ordered Ba0.2Sr0.8Te (I4/mmm) was studied in r2SCAN+rVV10, where its per-axis rms displacement of Ba atoms from equilibrium at 0 K equals 0.040 Å, its per-axis rms displacement of Sr atoms from equilibrium at 0 K equals 0.046 Å and its per-axis rms displacement of Te atoms from equilibrium at 0 K equals 0.042 Å.
La3Ir3O11 (Pn-3) was studied in DFT (r2SCAN), where its per-axis rms displacement of La atoms from equilibrium at 0 K equals 0.034 Å, its per-axis rms displacement of Ir atoms from equilibrium at 0 K equals 0.025 Å and its per-axis rms displacement of O atoms from equilibrium at 0 K equals 0.054 Å.
Within DFT (r2SCAN), Li4As2O7 (P-1) is found to have a per-axis rms displacement of Li atoms from equilibrium at 0 K of 0.081 Å, a per-axis rms displacement of As atoms from equilibrium at 0 K of 0.037 Å and a per-axis rms displacement of O atoms from equilibrium at 0 K of 0.060 Å.
Within DFT (r2SCAN), SrPtSbO6 (P312) is found to have a per-axis rms displacement of Sr atoms from equilibrium at 0 K of 0.042 Å, a per-axis rms displacement of Pt atoms from equilibrium at 0 K of 0.028 Å, a per-axis rms displacement of Sb atoms from equilibrium at 0 K of 0.033 Å and a per-axis rms displacement of O atoms from equilibrium at 0 K of 0.058 Å.
Within DFT (r2SCAN), Hf (P6/mmm) is found to have a per-axis rms displacement of Hf atoms from equilibrium at 0 K of 0.031 Å.
CaZnFe(AsO4)2(O2) (P-1) was studied in r2SCAN+U, where its per-axis rms displacement of Ca atoms from equilibrium at 0 K equals 0.058 Å, its per-axis rms displacement of Zn atoms from equilibrium at 0 K equals 0.045 Å, its per-axis rms displacement of Fe atoms from equilibrium at 0 K equals 0.042 Å, its per-axis rms displacement of As atoms from equilibrium at 0 K equals 0.036 Å and its per-axis rms displacement of O atoms from equilibrium at 0 K equals 0.060 Å.
Mn2Au (I4/mmm) was studied in DFT (r2SCAN), where its per-axis rms displacement of Mn atoms from equilibrium at 0 K equals 0.044 Å and its per-axis rms displacement of Au atoms from equilibrium at 0 K equals 0.033 Å.
Within DFT (r2SCAN), MoN2 (P-6m2) is found to have a per-axis rms displacement of Mo atoms from equilibrium at 0 K of 0.026 Å and a per-axis rms displacement of N atoms from equilibrium at 0 K of 0.045 Å.
AgCuGa2O4 (P-6m2) was studied in DFT (r2SCAN), where its per-axis rms displacement of Ag atoms from equilibrium at 0 K equals 0.039 Å, its per-axis rms displacement of Cu atoms from equilibrium at 0 K equals 0.047 Å, its per-axis rms displacement of Ga atoms from equilibrium at 0 K equals 0.036 Å and its per-axis rms displacement of O atoms from equilibrium at 0 K equals 0.050 Å.
InZr3F15 (R-3c) was studied in DFT (r2SCAN), where its per-axis rms displacement of In atoms from equilibrium at 0 K equals 0.033 Å, its per-axis rms displacement of Zr atoms from equilibrium at 0 K equals 0.032 Å and its per-axis rms displacement of F atoms from equilibrium at 0 K equals 0.063 Å.
Within DFT (r2SCAN), SrBi2Nb2O9 (Cmc21) is found to have a per-axis rms displacement of Sr atoms from equilibrium at 0 K of 0.039 Å, a per-axis rms displacement of Bi atoms from equilibrium at 0 K of 0.034 Å, a per-axis rms displacement of Nb atoms from equilibrium at 0 K of 0.032 Å and a per-axis rms displacement of O atoms from equilibrium at 0 K of 0.060 Å.
Within DFT (r2SCAN), beta-KSiH3 is found to have a per-axis rms displacement of K atoms from equilibrium at 0 K of 0.070 Å, a per-axis rms displacement of Si atoms from equilibrium at 0 K of 0.071 Å and a per-axis rms displacement of H atoms from equilibrium at 0 K of 0.159 Å.
NiMnS4 (C2/m) was studied in r2SCAN+rVV10, where its per-axis rms displacement of Ni atoms from equilibrium at 0 K equals 0.041 Å, its per-axis rms displacement of Mn atoms from equilibrium at 0 K equals 0.043 Å and its per-axis rms displacement of S atoms from equilibrium at 0 K equals 0.050 Å.
Y4Al2O9 (P21/c) was studied in DFT (r2SCAN), where its per-axis rms displacement of Y atoms from equilibrium at 0 K equals 0.036 Å, its per-axis rms displacement of Al atoms from equilibrium at 0 K equals 0.042 Å and its per-axis rms displacement of O atoms from equilibrium at 0 K equals 0.057 Å.
Cu3SbSe4 (P-43m) was studied in DFT (r2SCAN), where its per-axis rms displacement of Cu atoms from equilibrium at 0 K equals 0.053 Å, its per-axis rms displacement of Sb atoms from equilibrium at 0 K equals 0.039 Å and its per-axis rms displacement of Se atoms from equilibrium at 0 K equals 0.045 Å.
Within DFT (r2SCAN), BaGe(BO3)2 (R-3) is found to have a per-axis rms displacement of Ba atoms from equilibrium at 0 K of 0.038 Å, a per-axis rms displacement of Ge atoms from equilibrium at 0 K of 0.034 Å, a per-axis rms displacement of B atoms from equilibrium at 0 K of 0.051 Å and a per-axis rms displacement of O atoms from equilibrium at 0 K of 0.056 Å.
Within DFT (r2SCAN), TaSbO5 (C2/c) is found to have a per-axis rms displacement of Ta atoms from equilibrium at 0 K of 0.028 Å, a per-axis rms displacement of Sb atoms from equilibrium at 0 K of 0.027 Å and a per-axis rms displacement of O atoms from equilibrium at 0 K of 0.056 Å.
BaY2O4 (Pnma) was studied in DFT (r2SCAN), where its per-axis rms displacement of Ba atoms from equilibrium at 0 K equals 0.035 Å, its per-axis rms displacement of Y atoms from equilibrium at 0 K equals 0.035 Å and its per-axis rms displacement of O atoms from equilibrium at 0 K equals 0.058 Å.
NiCoRhO4 (P4122) was studied in r2SCAN+U, where its per-axis rms displacement of Ni atoms from equilibrium at 0 K equals 0.038 Å, its per-axis rms displacement of Co atoms from equilibrium at 0 K equals 0.040 Å, its per-axis rms displacement of Rh atoms from equilibrium at 0 K equals 0.030 Å and its per-axis rms displacement of O atoms from equilibrium at 0 K equals 0.053 Å.
Within DFT (r2SCAN), B2 ScIr (Pm-3m) is found to have a per-axis rms displacement of Sc atoms from equilibrium at 0 K of 0.041 Å and a per-axis rms displacement of Ir atoms from equilibrium at 0 K of 0.029 Å.
Sn2O(CN2) (Pccn) was studied in DFT (r2SCAN), where its per-axis rms displacement of Sn atoms from equilibrium at 0 K equals 0.042 Å, its per-axis rms displacement of C atoms from equilibrium at 0 K equals 0.061 Å, its per-axis rms displacement of O atoms from equilibrium at 0 K equals 0.061 Å and its per-axis rms displacement of N atoms from equilibrium at 0 K equals 0.070 Å.
Within r2SCAN+rVV10, SrAl2As2 (R-3m) is found to have a per-axis rms displacement of Sr atoms from equilibrium at 0 K of 0.043 Å, a per-axis rms displacement of Al atoms from equilibrium at 0 K of 0.054 Å and a per-axis rms displacement of As atoms from equilibrium at 0 K of 0.041 Å.
ordered Hf0.25Ti0.75O2 (P-1) was studied in DFT (r2SCAN), where its per-axis rms displacement of Hf atoms from equilibrium at 0 K equals 0.027 Å, its per-axis rms displacement of Ti atoms from equilibrium at 0 K equals 0.039 Å and its per-axis rms displacement of O atoms from equilibrium at 0 K equals 0.054 Å.
ScTiN2 (R-3m) was studied in DFT (r2SCAN), where its per-axis rms displacement of Sc atoms from equilibrium at 0 K equals 0.037 Å, its per-axis rms displacement of Ti atoms from equilibrium at 0 K equals 0.039 Å and its per-axis rms displacement of N atoms from equilibrium at 0 K equals 0.050 Å.
Na8Cu5O10 (Cm) was studied in DFT (r2SCAN), where its per-axis rms displacement of Na atoms from equilibrium at 0 K equals 0.068 Å, its per-axis rms displacement of Cu atoms from equilibrium at 0 K equals 0.041 Å and its per-axis rms displacement of O atoms from equilibrium at 0 K equals 0.061 Å.
Within r2SCAN+U, AlVO3 (P-1) is found to have a per-axis rms displacement of Al atoms from equilibrium at 0 K of 0.042 Å, a per-axis rms displacement of V atoms from equilibrium at 0 K of 0.037 Å and a per-axis rms displacement of O atoms from equilibrium at 0 K of 0.050 Å.
ZnCoO3 (C2/c) was studied in r2SCAN+U, where its per-axis rms displacement of Zn atoms from equilibrium at 0 K equals 0.042 Å, its per-axis rms displacement of Co atoms from equilibrium at 0 K equals 0.034 Å and its per-axis rms displacement of O atoms from equilibrium at 0 K equals 0.053 Å.
double perovskite Ba2HoRuO6 was studied in DFT (r2SCAN), where its per-axis rms displacement of Ba atoms from equilibrium at 0 K equals 0.037 Å, its per-axis rms displacement of Ho atoms from equilibrium at 0 K equals 0.028 Å, its per-axis rms displacement of Ru atoms from equilibrium at 0 K equals 0.029 Å and its per-axis rms displacement of O atoms from equilibrium at 0 K equals 0.061 Å.
Within DFT (r2SCAN), Nd2AlO3N (I4mm) is found to have a per-axis rms displacement of Nd atoms from equilibrium at 0 K of 0.031 Å, a per-axis rms displacement of Al atoms from equilibrium at 0 K of 0.043 Å, a per-axis rms displacement of O atoms from equilibrium at 0 K of 0.055 Å and a per-axis rms displacement of N atoms from equilibrium at 0 K of 0.056 Å.
Within r2SCAN+rVV10, ordered MgTe0.75S0.25 (Pmn21) is found to have a per-axis rms displacement of Mg atoms from equilibrium at 0 K of 0.063 Å, a per-axis rms displacement of Te atoms from equilibrium at 0 K of 0.044 Å and a per-axis rms displacement of S atoms from equilibrium at 0 K of 0.056 Å.
Ba2CuOsO6 (I4/mmm) was studied in DFT (r2SCAN), where its per-axis rms displacement of Ba atoms from equilibrium at 0 K equals 0.037 Å, its per-axis rms displacement of Cu atoms from equilibrium at 0 K equals 0.043 Å, its per-axis rms displacement of Os atoms from equilibrium at 0 K equals 0.027 Å and its per-axis rms displacement of O atoms from equilibrium at 0 K equals 0.062 Å.
Within DFT (r2SCAN), Bi2MgO4 (C2/m) is found to have a per-axis rms displacement of Bi atoms from equilibrium at 0 K of 0.032 Å, a per-axis rms displacement of Mg atoms from equilibrium at 0 K of 0.054 Å and a per-axis rms displacement of O atoms from equilibrium at 0 K of 0.058 Å.